scheelite calcium tungstate was studied in r2SCAN-L, where its unit-cell volume (24 atoms) equals 312.6 Å³.
Within WC, B2 AgMg is found to have a unit-cell volume (Z = 1) of 35.51 Å³ and a volume per atom of 17.75 Å³.
Within r²SCAN, monoclinic OTa6 (C2/m) is found to have a unit-cell volume (14 atoms) of 227.8 Å³.
Within r²SCAN, tetragonal Cd2ISb (I-42d) is found to have a unit-cell volume of 609.1 Å³ and a number of atoms in the cell of 16.